DFT results

| formula | space group | functional | valence-band spin splitting [meV] | linear spin-splitting coefficient for holes [eV Å] | CB spin splitting [meV] | CB spin-splitting coefficient α [eV Å] |
|---|---|---|---|---|---|---|
| K7NbO24S6 | R-3 | r²SCAN+SOC | 0.00 | 0.00 | 0.00 | 0.00 |